* Cd3HgS3Te (space group Cm): Stillinger-Weber (force field) volume of the conventional unit cell 430.6 Å³, number of formula units Z 2, volume per atom 26.91 Å³
* Ac2Hf3O9 (space group C2/m): r²SCAN unit cell volume 836.6 Å³, number of atoms in the cell 56
* BrPPbRb2 (space group Cmmm): PET-OMAD-S (machine-learned potential) unit cell volume (10 atoms) 373.6 Å³
* CoCu2Ni2 (space group R-3m): revPBE unit cell volume (hexagonal axes, Z = 3) 173.2 Å³
* AgCo2NaO4 (space group P-6m2): r2SCAN+U conventional cell volume (Z = 1) 81.04 Å³
* AlAsGa3P3 (space group R3m): GFN1-xTB (tight binding) conventional cell volume (hexagonal axes) 536.9 Å³, number of atoms in the cell 24
* La2NS (space group R-3m): r²SCAN cell volume (hexagonal axes, 12 atoms) 262.2 Å³
* delafossite AgCoO2 (space group R-3m): r²SCAN unit cell volume (hexagonal axes, Z = 3) 130.4 Å³
* CoBiS (space group Pmn21): GGA-PBEsol unit cell volume 105.7 Å³, number of atoms in the cell 6
* GeS4Se6Sn4 (space group P3m1): rev-vdW-DF2 volume of the conventional unit cell (15 atoms) 363.7 Å³
* InMnO6Tl2 (space group P1): r²SCAN conventional cell volume (10 atoms) 126.3 Å³
* Ge2LaPt2 (space group I4/mmm): HSE06 volume of the conventional unit cell (10 atoms) 195.5 Å³, volume per atom 19.55 Å³
* CdCuSi (space group F-43m): r²SCAN unit cell volume (Z = 4) 211.3 Å³
* Y5B (space group Pmmn): r²SCAN cell volume V (48 atoms) 1366 Å³, volume per atom 28.46 Å³
* B4CNTi4 (space group R-3m): r²SCAN unit cell volume (hexagonal axes, 30 atoms) 272.1 Å³
* Ba2LaO6Pa (space group Fm-3m): GGA-PBEsol unit cell volume (Z = 4) 724.7 Å³